At the r²SCAN+rVV10 level, monoclinic Sn₃Se₂S₂ (C2/m) shows a mean phonon frequency ⟨ω⟩ for Sn atoms of 105 cm-1, a mean phonon frequency ⟨ω⟩ for Se atoms of 137 cm-1 and a mean phonon frequency ⟨ω⟩ for S atoms of 228 cm-1. At the r²SCAN+rVV10 level, hexagonal Cs₃In₂Br₉ (P6₃/mmc) shows a mean phonon frequency ⟨ω⟩ for Cs atoms of 48 cm-1, a mean phonon frequency ⟨ω⟩ for In atoms of 125 cm-1 and a mean phonon frequency ⟨ω⟩ for Br atoms of 96 cm-1. At the r2SCAN meta-GGA level, cubic Cd₄Be₃Si₃O₁₂Te (P4̄3n) shows a mean phonon frequency ⟨ω⟩ for Cd atoms of 119 cm-1, a mean phonon frequency ⟨ω⟩ for Be atoms of 660 cm-1, a mean phonon frequency ⟨ω⟩ for Si atoms of 591 cm-1, a mean phonon frequency ⟨ω⟩ for O atoms of 507 cm-1 and a mean phonon frequency ⟨ω⟩ for Te atoms of 116 cm-1. At the r2SCAN meta-GGA level, LaCrO4(OH) (P21/c) shows a mean phonon frequency ⟨ω⟩ for La atoms of 124 cm-1, a mean phonon frequency ⟨ω⟩ for Cr atoms of 453 cm-1, a mean phonon frequency ⟨ω⟩ for O atoms of 411 cm-1 and a mean phonon frequency ⟨ω⟩ for H atoms of 1625 cm-1. According to r²SCAN+U, Cu2GaCrO4 (P-3m1) has a mean phonon frequency ⟨ω⟩ for Cu atoms of 166 cm-1, a mean phonon frequency ⟨ω⟩ for Ga atoms of 238 cm-1, a mean phonon frequency ⟨ω⟩ for Cr atoms of 320 cm-1 and a mean phonon frequency ⟨ω⟩ for O atoms of 506 cm-1. According to r2SCAN meta-GGA, ScAg2 (I4/mmm) has a mean phonon frequency ⟨ω⟩ for Sc atoms of 198 cm-1 and a mean phonon frequency ⟨ω⟩ for Ag atoms of 104 cm-1. According to r²SCAN+rVV10, orthorhombic SiNF (Pmn2₁) has a mean phonon frequency ⟨ω⟩ for Si atoms of 562 cm-1, a mean phonon frequency ⟨ω⟩ for N atoms of 704 cm-1 and a mean phonon frequency ⟨ω⟩ for F atoms of 350 cm-1. At the r²SCAN+rVV10 level, hexagonal La₃MnGaSe₇ (P6₃) shows a mean phonon frequency ⟨ω⟩ for La atoms of 102 cm-1, a mean phonon frequency ⟨ω⟩ for Mn atoms of 133 cm-1, a mean phonon frequency ⟨ω⟩ for Ga atoms of 181 cm-1 and a mean phonon frequency ⟨ω⟩ for Se atoms of 137 cm-1. At the r2SCAN meta-GGA level, rhombohedral KBe₂(BO₃)F₂ (R32) shows a mean phonon frequency ⟨ω⟩ for K atoms of 112 cm-1, a mean phonon frequency ⟨ω⟩ for Be atoms of 711 cm-1, a mean phonon frequency ⟨ω⟩ for B atoms of 941 cm-1, a mean phonon frequency ⟨ω⟩ for O atoms of 573 cm-1 and a mean phonon frequency ⟨ω⟩ for F atoms of 275 cm-1. According to r²SCAN+rVV10, tetragonal C₈H₈Cl₂CoN₄ (I4₁22) has a mean phonon frequency ⟨ω⟩ for Co atoms of 187 cm-1, a mean phonon frequency ⟨ω⟩ for C atoms of 861 cm-1, a mean phonon frequency ⟨ω⟩ for N atoms of 728 cm-1, a mean phonon frequency ⟨ω⟩ for H atoms of 1681 cm-1 and a mean phonon frequency ⟨ω⟩ for Cl atoms of 149 cm-1. At the r2SCAN meta-GGA level, Ba2Zn2SbAsF2 (P4mm) shows a DOS-weighted average phonon frequency ωav of 139 cm-1, a ΘD from the first moment of the phonon DOS of 267 K, a widest phononic band gap of 0 cm-1, a ZPVE of 25.9 meV per atom and a specific isochoric heat capacity cv at T = 298 K of 0.298 J g⁻¹ K⁻¹. According to r²SCAN+rVV10, rhombohedral Zn₃In₂Se₆ (R3) has a mean phonon frequency ⟨ω⟩ for Zn atoms of 142 cm-1, a mean phonon frequency ⟨ω⟩ for In atoms of 127 cm-1 and a mean phonon frequency ⟨ω⟩ for Se atoms of 152 cm-1. At the r2SCAN meta-GGA level, rhombohedral GaAlO₂ (R3̄m) shows a mean phonon frequency ⟨ω⟩ for Ga atoms of 146 cm-1, a mean phonon frequency ⟨ω⟩ for Al atoms of 446 cm-1 and a mean phonon frequency ⟨ω⟩ for O atoms of 519 cm-1. According to r²SCAN+rVV10, Sr3SbN (P63/mmc) has a mean phonon frequency ⟨ω⟩ for Sr atoms of 121 cm-1, a mean phonon frequency ⟨ω⟩ for Sb atoms of 79 cm-1 and a mean phonon frequency ⟨ω⟩ for N atoms of 385 cm-1. According to r²SCAN+rVV10, monoclinic AgCdInSe₃ (Cm) has a DOS-weighted average phonon frequency ωav of 122 cm-1, a ΘD from the first moment of the phonon DOS of 234 K, a widest phononic band gap of 24 cm-1, a ZPVE of 22.7 meV per atom and a specific isochoric heat capacity cv at T = 298 K of 0.252 J g⁻¹ K⁻¹. At the r2SCAN meta-GGA level, tetragonal YPd₂O₄ (I4₁/a) shows a mean phonon frequency ⟨ω⟩ for Y atoms of 173 cm-1, a mean phonon frequency ⟨ω⟩ for Pd atoms of 208 cm-1 and a mean phonon frequency ⟨ω⟩ for O atoms of 461 cm-1.